DFT results

crystal & space group & method & result \\
\hline
monoclinic Li3Zr2Ir4Te12 & Pm & r2SCAN+rVV10 & E_exf 29.5 meV Å⁻²; exfoliation energy without dispersion correction 9.4 meV Å⁻² \\
monoclinic CdC4N2H4Cl2 & C2/m & r2SCAN+rVV10 & E_exf 20.4 meV Å⁻²; exfoliation energy E_exf 44 meV/atom; monolayer IP 6.55 eV; monolayer electron affinity 4.15 eV \\